Calculated properties

hybrid DFT (HSE06) run on La₂BaTe₄ (space group Cmcm), (100) slab, outermost layer La2BaTe4, subsurface La2BaTe4, from the bulk band edges finished: surface IP = 5.49 eV
HSE06+SOC run on silicon oxide phosphate (Si₅O(PO₄)₆) (space group R3̄), electrons as charge carriers finished: Seebeck coefficient at 300 K and a carrier concentration of 1e+18 cm⁻³ = -415 μV K⁻¹, Seebeck coefficient at 300 K and a carrier concentration of 1e+19 cm⁻³ = -224 μV K⁻¹, Seebeck coefficient at 300 K and a carrier concentration of 1e+20 cm⁻³ = -74 μV K⁻¹
DFT (r2SCAN) run on ScPaCa₂P₄ (space group P2/m) finished: ΔE_hull = 26 meV/atom, E_coh = 5.02 eV per atom, density ρ = 4.36 g cm⁻³, formation enthalpy with spin-orbit coupling = -1.519 eV per atom
hybrid DFT (HSE06) run on CrH2Br6 (space group C2/c) finished: max abs(m) in Cr atomic spheres = 2.91 μB
DFT (r2SCAN) run on Cu2HgSiSTe2Se (space group Cm), +1.2% shear strain between [001] and [010] finished: softest optical mode frequency at q = 0 (negative if unstable) = 22.42 cm^-1
r2SCAN+rVV10 shifted to the HSE06 gap run on germanium difluoride (GeF₂) (space group Pnma) finished: refractive index in the long-wavelength limit = 1.74, clamped-ion dielectric permittivity ε(∞) = 3.01, 589 nm refractive index = 1.77, Δn (long-wavelength limit) = 0.078, Δn(589 nm) = 0.093, Vd = 28
r2SCAN+rVV10 run on Ba4Ag4Si2Te9 (space group Pbam) finished: ΔE_hull = 0.0 meV/atom, E_coh = 3.83 eV per atom, density ρ = 6.01 g cm⁻³, formation enthalpy with spin-orbit coupling = -0.995 eV per atom
DFT (PBEsol) run on Hg₂Cd₃S₄Se (space group I4̄m2), (100) slab, 4.2 Å thick finished: surface IP = 5.51 eV